When CaBe2N2 (#140) is calculated with diffusion Monte Carlo on cohesion (with LDA's fixed nodes), the E_coh (DMC) is 4.90 eV/atom.